Compound	Space group	Method	Gap slope with pressure [meV/GPa]	Theoretical gap slope with log volume [eV]	Theoretical least direct gap slope with log volume [eV]	Hydrostatic bulk modulus [GPa]
Sc2Te3	P21/m	r²SCAN+rVV10	-96.1	3.66	3.23	38.1